DFT results

When As1 F5 N4 S4 [P2_1/m] is calculated with r2SCAN+rVV10, the mean Bader charge on arsenic atoms is 3.12 e, the mean Bader charge on nitrogen atoms is -1.53 e, the mean Bader charge on sulfur atoms is 1.63 e and the mean Bader charge on fluorine atoms is -0.70 e.
We ran r2SCAN+U on Sr4CmTi5O15 [C2/m] and found that its mean Bader charge on strontium atoms is 1.63 e, its average QTAIM charge on Cm is 2.15 e, its mean Bader charge on titanium atoms is 2.32 e and its mean Bader charge on oxygen atoms is -1.35 e.